Calculated properties

formula; space group; system; method; result
HfTi2Os3Al6; Imm2; -; r²SCAN; "cell length a 4.360 Å; lattice constant b 13.08 Å; unit cell dimension c 6.239 Å; mass density 9.401 g cm⁻³; average nearest-neighbor distance 2.639 Å; average distance from Os to its 14 nearest neighbors 2.859 Å"
Hf1 Se6 Ti1 V1; Cm; +3% uniaxial strain along [010]; r2SCAN+D3(BJ); "cell length a 13.47 Å; lattice constant b 3.679 Å; unit cell dimension c 8.668 Å; mass density 6.098 g cm⁻³; average nearest-neighbor distance 2.543 Å; minimum first-shell coordination distance d_min of Hf 2.609 Å"